Formula  Symmetry  Method  Result
InAl3PSb3  #160  B3PW91  unit cell volume (hexagonal axes, 24 atoms) 684.6 Å³; volume per atom 28.52 Å³
In4GaN5  #166  MACE-MPA-0 (machine-learned potential)  unit cell volume (hexagonal axes) 369.1 Å³; number of atoms in the cell 30
zinc blende GaAs  -  PBE  unit cell volume 191.9 Å³; number of formula units Z 4; volume per atom 23.98 Å³
AlMo(BO3)2  #148  r2SCAN+U  unit cell volume (hexagonal axes, Z = 3) 269.7 Å³; volume per atom 8.990 Å³
CsPuMo2O8  #164  r2SCAN+U  unit cell volume (12 atoms) 265.0 Å³; volume per atom 22.08 Å³
TiIn  #123  r2SCAN  unit cell volume (2 atoms) 37.87 Å³; volume per atom 18.93 Å³
VOF  P21/c  PBE  unit cell volume (Z = 4) 132.0 Å³
BaPd2Zn3  #63  r2SCAN  unit cell volume (24 atoms) 478.3 Å³
LuGaO3  #194  rSCAN  unit cell volume (Z = 2) 120.4 Å³; volume per atom 12.04 Å³
CoSe2Cl2  #10  HSE06+D3  unit cell volume (Z = 1) 104.6 Å³
Ba5PdSn2  Fmmm  r2SCAN  unit cell volume (64 atoms) 2620 Å³
Ra2S  #164  r2SCAN+D4  unit cell volume 148.0 Å³; number of formula units Z 1; volume per atom 49.34 Å³
Nb2SnTe6  C2/m  r2SCAN+rVV10  unit cell volume (18 atoms) 522.8 Å³
Ag2Cu2O3  #141  MACE-MPA-0 (machine-learned potential)  unit cell volume (Z = 4) 384.3 Å³
Li4Hg2P2Se  P-3m1  r2SCAN+rVV10  unit cell volume 169.0 Å³; number of formula units Z 1
KLaNBr  R3m  PBEsol  unit cell volume (hexagonal axes, Z = 3) 295.8 Å³
CaPbTeO6  #149  r2SCAN  unit cell volume (9 atoms) 126.6 Å³
Ni6GaO8  Fm-3m  r2SCAN  unit cell volume 674.4 Å³; number of atoms in the cell 60; volume per atom 11.24 Å³
Li3InO3  P-31m  r2SCAN+rVV10  unit cell volume 138.9 Å³; number of atoms in the cell 14
Cd5SeTe4  #8  PBEsol  unit cell volume 652.8 Å³; number of atoms in the cell 20
ZrNb2Se4Te2  #156  r2SCAN+D3(BJ)  unit cell volume 220.8 Å³; number of atoms in the cell 9
ZrTaCN  #156  PBE  unit cell volume (Z = 1) 46.68 Å³
Ti8SiC3  #166  r2SCAN  unit cell volume (hexagonal axes, 36 atoms) 534.5 Å³
ScAlO3  R3c  MACE-MPA-0+D3(BJ) (machine-learned potential)  unit cell volume (hexagonal axes) 293.7 Å³; number of formula units Z 6; volume per atom 9.791 Å³